Calculated properties

PET-OMat-S (machine-learned potential) predicts that Pb5MgTeSe3S2 (I4mm) (remark: doubtful: the cell and its end members may not have kept one structure) has a mixing energy relative to Pb5MgSe3S3 and Pb5MgTe3Se3 in the P4/mmm structure of 8.859 meV/atom.